Simulation summary

CoOF in Pmn2$_{1}$, #31 by r2SCAN+U -> largest altermagnetic splitting 0.27 eV, mean altermagnetic splitting 0.063 eV, lead of the best altermagnetic order over the best other 17.6 meV per magnetic atom